Calculated properties

According to LDA, a Mn substitutional on Mg (site 1 of 3) in Ca₆Mg₅Al (C2/m) (1-in-10 replacement) (remark: doubtful: it includes the strain energy of another functional's geometry) has a substitution energy of 2.20 eV.
At the HSE06 level, AgInGeS₄ (I4̄) shows a strength of the strongest infrared line in HSE06 of 588 km/mol per formula unit, a strength per volume of all the infrared lines in HSE06 of 11.48 km/mol per Å³, a share of the strongest infrared line in the strength of all, in HSE06 of 31 % and a highest vibration at Γ, without the longitudinal shift, in HSE06 of 388 cm⁻¹.
According to r2SCAN+rVV10, cubic Cs₂CuSbCl₆ has an energy above hull of 17 meV/atom, a cohesive energy of 3.20 eV/atom, a density of 4.02 g/cm³ and a formation energy with spin-orbit coupling of -1.559 eV/atom.
At the r2SCAN level, Mg₁₂RhIn₃ (P4/mmm) shows a states at the Fermi level per eV per atom of its element (Rh 4d) of 0.55, a states at the Fermi level per eV per atom of its element (In 5s) of 0.060 and a states at the Fermi level per eV per atom of its element (In 5p) of 0.71.
At the r2SCAN level, the (10-11) surface of YZnPO (R-3m) (ending in Zn over P and O, from the bulk band edges) shows a surface electron affinity of 2.32 eV.
According to r2SCAN, Ba2YPt4Sn3 (P-4m2) has a plasma frequency of 3.36 eV, a rms Fermi velocity of 4.86 ×10⁵ m/s, a resistivity times mean free path of 22.3 ×10⁻¹⁶ Ω m², a lowest plasma frequency of 2.27 eV, a highest plasma frequency of 3.79 eV and a resistivity times mean free path along best axis of 17.5 ×10⁻¹⁶ Ω m².
At the r2SCAN level, CuMnCr₄Se₈ (F4̄3m) shows an elastic constant (C11) of 109 GPa, an elastic constant (C12) of 60.1 GPa and an elastic constant (C44) of 29.2 GPa.
According to PBEsol, Cs₂NaAlI₆ (P3̄m1) has a volume of 42.2 Å³/atom.